SevenNet-0 (machine-learned potential) gives BaPbTi2O6 (Amm2, orthorhombic) a volume of the conventional unit cell of 266.0 Å³, a number of atoms in the cell of 20 and a volume per atom of 13.30 Å³. r²SCAN predicts that Fr2SeF6 (P-3m1, trigonal) has a volume of the conventional unit cell of 182.1 Å³ and a number of formula units Z of 1. r²SCAN gives ScFe2Ga (Pmma) a volume of the conventional unit cell of 123.6 Å³ and a number of atoms in the cell of 8. PBEsol predicts that Zn2CdHgSe4 (I-42m, tetragonal) has a volume of the conventional unit cell of 403.8 Å³ and a number of formula units Z of 2. r2SCAN+rVV10 gives CsK3O2 (Pn-3m, cubic) a volume of the conventional unit cell (12 atoms) of 282.5 Å³. PBE+D3(BJ) gives BiSbS4 (P-6m2) a volume of the conventional unit cell (Z = 1) of 135.5 Å³ and a volume per atom of 22.59 Å³. PBE predicts that η-AuSn4 (Ccce, orthorhombic) has a volume of the conventional unit cell of 527.2 Å³ and a number of formula units Z of 4. WC gives CaMn2Bi2 (P-3m1, trigonal) (remark: not the ground state) a volume of the conventional unit cell (5 atoms) of 136.7 Å³ and a volume per atom of 27.34 Å³. AM05 predicts that TaWMo2P4 (Amm2) has a volume of the conventional unit cell (Z = 2) of 229.9 Å³ and a volume per atom of 14.37 Å³. HSEsol gives CuGa3As2Te2 (P-4m2, tetragonal) a volume of the conventional unit cell (Z = 1) of 195.0 Å³. PET-MAD-S 1.6 (machine-learned potential) gives ScTaMo4 (F-43m, cubic) a volume of the conventional unit cell of 415.0 Å³ and a number of formula units Z of 4. r²SCAN gives cubic SrF2 a volume of the conventional unit cell of 194.2 Å³ and a number of atoms in the cell of 12.